{"compound": "orthorhombic PdGe", "method": "time-dependent r²SCAN", "TDDFT principal electron energy-loss peak position [eV]": 20.0}
{"compound": "ScZr5Ru4", "space_group": "P4/mmm", "method": "r2SCAN meta-GGA", "theoretical band gap [eV]": 0.0}
{"compound": "PdPtBi2", "space_group": "P-3m1", "method": "r2SCAN meta-GGA", "abs. cross section per particle volume (small sphere in water, 400–700 nm) [μm²/μm³]": 18, "abs. cross section per particle volume (small sphere in water, 700–1350 nm) [μm²/μm³]": 3.3}
{"compound": "Mo4Rh2Ir3", "space_group": "C2/m", "method": "r2SCAN meta-GGA", "mean ε2 over 800–2500 nm (interband only, no Drude term)": 73}